Computed values

crystal & symmetry & functional & result \\
\hline
rhombohedral GeTe & - & PBE & unit cell volume (hexagonal axes, 6 atoms) 169.0 Å³ \\
CdMn$_{2}$SnO$_{6}$ & R3, no. 146 & HSE06 & unit cell volume (hexagonal axes) 345.2 Å³; number of formula units Z 3 \\
TiTaN & Cmmm & PBE & unit cell volume 156.1 Å³; number of atoms in the cell 12 \\
Rh$_{4}$Cu$_{5}$ & I4/mmm, no. 139 & PET-OMAD-S (machine-learned potential) & unit cell volume (Z = 2) 223.3 Å³; volume per atom 12.41 Å³ \\
HfTa3P4 & Pm-3m & LDA & unit cell volume 127.3 Å³; number of formula units Z 1 \\
LuScTa$_{2}$O$_{8}$ & Cm, no. 8 & PW91 & unit cell volume 348.7 Å³; number of formula units Z 2; volume per atom 14.53 Å³ \\
Zr$_{4}$Ti$_{4}$Cu$_{3}$Ag & I4mm, no. 107 & PET-OMat-S (machine-learned potential) & unit cell volume (Z = 2) 431.7 Å³ \\
La2Fe3Ga14 & I4mm & r2SCAN & unit cell volume (38 atoms) 685.9 Å³ \\